The (10$\bar{1}$0) facet of Mo$_{7}$Ta (R$\bar{3}$m) (slab thickness = 6.4 Å) was studied in DFT (r2SCAN), where its γ$_{surf}$ equals 3.34 J/m². beta-CuH$_{4}$P$_{2}$O$_{4}$ was studied in r²SCAN+rVV10, where its critical temperature for antiferromagnetic order equals 5.4 K, its mean-field critical temperature equals 9.6 K, its Curie-Weiss temperature θ$_{CW}$ equals 8.2 K, its magnon bandwidth W equals 11 meV, its maximum magnon velocity equals 0.48 km s⁻¹ and its slowest magnon speed equals 0.39 km s⁻¹. Within DFT (r2SCAN), Ca2BiGaO6 (P21/c) (at 600 K) is found to have a phonon thermal conductivity along the a axis of 2.1 W m⁻¹ K⁻¹, a lattice thermal conductivity along the b axis of 2.2 W m⁻¹ K⁻¹ and a κ$_{lat}$ (c axis) of 2.2 W m⁻¹ K⁻¹. Y2Ni4AlGe3 (P-4m2) was studied in DFT (r2SCAN), where its reflectance at 450 nm equals 41 %, its reflectance at 550 nm equals 43 %, its reflectance at 633 nm equals 52 % and its reflectance at 650 nm equals 53 %. Pt$_{8}$Si (I4/mmm) was studied in DFT (r2SCAN), where its number of electrons in occupied 5d states per Pt atom equals 8.9, its occupied Pt 5d band centre relative to E$_{F}$ equals -3.57 eV, its number of electrons in occupied 3p states per Si atom equals 2.6 and its occupied Si 3p band centre relative to E$_{F}$ equals -5.63 eV. Al$_{2}$Zn$_{3}$Ca (Cmcm) was studied in DFT (r2SCAN), where its bulk modulus B$_{0}$ equals 65 GPa. Within r²SCAN+rVV10, a film of NiAl(110) on Ba$_{3}$P$_{4}$(010) (remark: this method failed a lab check: work of separation) is found to have a separation work of 1.11 J/m². Within hybrid DFT (HSE06), CrSn3Br2Cl6 (C2/m) is found to have a calculated band-gap energy of 2.31 eV. Pd6Au5Ag (P2/m) was studied in DFT (r2SCAN), where its unit cell dimension a equals 4.897 angstrom, its b equals 5.695 angstrom, its c equals 6.940 angstrom, its mass per unit volume equals 14.85 g cm⁻³, its average distance from each atom to its closest neighbor equals 2.828 angstrom and its lattice parameter β (conventional cell) equals 90.19 °. The C–Ge complex ($\mathrm{C_{Al}}$–$\mathrm{Ge_{Al}}$) in sapphire (Al$_{2}$O$_{3}$) was studied in DFT (r2SCAN) (remark: C_Al–Ge_Al(-6) has rearranged away from the named sites; some electrons of C_Al–Ge_Al(-6) may be the host's own; C_Al–Ge_Al(-6) may not be converged), where its metastable (6-/5-) transition level above the valence band equals 6.52 eV. Sc3PTe2 (C2/m) was studied in DFT (r2SCAN), where its DOS at the Fermi level equals 0.58 per eV per atom. Within DFT (r2SCAN), Zn$_{2}$RhZr$_{3}$ (P4/mmm) is found to have a plasma frequency of 3.38 eV, a root mean square (RMS) electron velocity on the Fermi surface of 4.13 ×10⁵ m/s, a product of electrical resistivity ρ and carrier mean free path λ of 18.5 ×10⁻¹⁶ Ω m², a minimum unscreened plasma frequency of 2.83 eV, a Drude plasma energy (maximum over directions) of 3.63 eV and a resistivity–mean free path product along the best axis of 16.4 ×10⁻¹⁶ Ω m². Within r²SCAN+U, KMn(HSO$_{4}$)(SO$_{4}$)·2H$_{2}$O (P1) is found to have an electron effective mass at 14° from [1$\bar{1}$$\bar{1}$] of 0.51 m0, an electron effective mass at 9° from [01$\bar{1}$] of 0.53 m0 and an electron effective mass at 26° from [111] of 0.56 m0. TiZr$_{2}$Ba$_{3}$O$_{9}$ (P$\bar{3}$m1) (at T = 600 K) was studied in DFT (r2SCAN), where its lattice heat conductivity equals 3.0 W m⁻¹ K⁻¹, its phonon thermal conductivity of the isotopically pure crystal equals 3.0 W m⁻¹ K⁻¹, its polycrystalline lattice thermal conductivity (100 nm grain size) equals 2.7 W m⁻¹ K⁻¹, its phonon thermal diffusivity equals 1.1 mm²/s, its C$_{V}$/V equals 2.79 MJ/(m³ K) and its heat-capacity-weighted anharmonic phonon linewidth as a percentage of frequency equals 7.0. Within DFT (r2SCAN), MnLa$_{2}$Ge$_{3}$ (Pmm2) is found to have a Mn magnetic moment of 3.68 μ_B. Within DFT (r2SCAN), MoWLa$_{2}$C$_{3}$ (Cm) is found to have an avg. Bader vol. (La) of 20.9 Å³, an avg. Bader vol. (W) of 17.0 Å³, an avg. Bader vol. (Mo) of 16.4 Å³ and an avg. Bader vol. (C) of 13.5 Å³. Cs$_{3}$AcAs$_{2}$O$_{8}$ (P$\bar{3}$m1) was studied in DFT (r2SCAN), where its calculated spin-orbit-corrected direct band-gap energy equals 4.57 eV. TiN(001) deposited on MnP-type PdSi(011) was studied in r²SCAN+rVV10, where its ideal work of separation (W$_{sep}$) equals 1.64 J/m², its W$_{ad}$ (capped at 2γ_metal) equals 1.64 J/m², its Young's contact angle equals 95 ° and its interlayer distance at the interface equals 1.97 angstrom. AlSc$_{6}$N$_{7}$ (I4/mmm) (under 3 GPa) was studied in DFT (r2SCAN), where its unit cell dimension a equals 3.148 angstrom, its c equals 30.91 angstrom, its mass per unit volume equals 4.281 g cm⁻³, its average distance from each atom to its closest neighbor equals 2.159 angstrom, its minimum first-shell distance around Sc equals 2.092 angstrom and its first-shell Sc bond distance (max.) equals 2.297 angstrom. Within r²SCAN+rVV10, I4/mmm TiAl3(001) on I-43m Ca4Al6O13(100) is found to have a shortest interfacial contact distance of 1.87 angstrom and an interfacial dipole of 1.18 eV. Sc3CSb (Pm-3m) was studied in DFT (r2SCAN), where its single-crystal elastic constant C11 equals 228 GPa, its single-crystal elastic constant C12 equals 45.8 GPa and its single-crystal elastic constant C44 equals 73.8 GPa. Within r²SCAN+rVV10, ThBaTl$_{2}$Br$_{8}$ (Pmmm) is found to have a formation energy of -1.73 eV per atom. Bi$_{4}$SrSi$_{3}$O$_{13}$ (P6$_{3}$) was studied in hybrid DFT (HSE06), where its calculated band-gap energy equals 4.88 eV. SbF$_{5}$ (C2/c) was studied in hybrid DFT (HSE06), where its calculated band-gap energy equals 6.31 eV.